First-principles data

ordered CaMg₀.₅Zn₀.₅ (P4/mmm) by r2SCAN → interband ε2 (0.5 eV) 69, interband ε2 (0.75 eV) 20, interband ε2 (1 eV) 8.4, interband ε2 (1.25 eV) 5.8, interband ε2 (1.5 eV) 7.6, interband ε2 (2 eV) 8.8
Li4Rh2TlIn (P-4m2) by r2SCAN → interband ε2 (3 eV) 7.1, interband ε2 (5 eV) 2.7
Zr₂NiAs (P2₁/m) by r2SCAN → interband ε2 (3 eV) 14, interband ε2 (5 eV) 12
Ca₂Pd₃Ga₄Sn (P4̄m2) by r2SCAN → interband ε2 (3 eV) 8.4, interband ε2 (5 eV) 5.9
LaY₂Cu₆ (P6/mmm) by r2SCAN → interband ε2 (0.5 eV) 76, interband ε2 (0.75 eV) 53, interband ε2 (1 eV) 43, interband ε2 (1.25 eV) 35, interband ε2 (1.5 eV) 22, interband ε2 (2 eV) 6.8
La₄Ag₃Ga₂ (P3̄m1) by r2SCAN → interband ε2 (0.5 eV) 77, interband ε2 (0.75 eV) 53, interband ε2 (1 eV) 34, interband ε2 (1.25 eV) 31, interband ε2 (1.5 eV) 25, interband ε2 (2 eV) 21
MgHf₂Zr₆ (P6̄m2) by r2SCAN → interband ε2 (0.5 eV) 49, interband ε2 (0.75 eV) 60, interband ε2 (1 eV) 60, interband ε2 (1.25 eV) 42, interband ε2 (1.5 eV) 33, interband ε2 (2 eV) 19
NiPd₆Pt (P4/mmm) by r2SCAN → interband ε2 (3 eV) 9.9, interband ε2 (5 eV) 4.8
Ba2CaPd4Ge3 (P-4m2) by r2SCAN → interband ε2 (0.5 eV) 63, interband ε2 (0.75 eV) 51, interband ε2 (1 eV) 24, interband ε2 (1.25 eV) 17, interband ε2 (1.5 eV) 16, interband ε2 (2 eV) 8.2
La6NiGa2 (P-62m) by r2SCAN → interband ε2 (0.5 eV) 106, interband ε2 (0.75 eV) 91, interband ε2 (1 eV) 60, interband ε2 (1.25 eV) 37, interband ε2 (1.5 eV) 31, interband ε2 (2 eV) 22
Y₂ScAl (Imm2) by r2SCAN → interband ε2 (0.5 eV) 57, interband ε2 (0.75 eV) 37, interband ε2 (1 eV) 29, interband ε2 (1.25 eV) 22, interband ε2 (1.5 eV) 22, interband ε2 (2 eV) 18
La₂Ni₂Zn₁₅ (R3̄m) by r2SCAN → interband ε2 (3 eV) 12, interband ε2 (5 eV) 8.3
MgHfZnIn (Pmmm) by r2SCAN → interband ε2 (3 eV) 15, interband ε2 (5 eV) 11
V₄AlC₂As (P6̄m2) by r2SCAN → interband ε2 (0.5 eV) 49, interband ε2 (0.75 eV) 37, interband ε2 (1 eV) 30, interband ε2 (1.25 eV) 33, interband ε2 (1.5 eV) 35, interband ε2 (2 eV) 20
PdPtGe₂ (Pmc2₁) by r2SCAN → interband ε2 (3 eV) 15, interband ε2 (5 eV) 10
ScMgGa (P63/mmc) by r2SCAN → interband ε2 (3 eV) 14, interband ε2 (5 eV) 6.5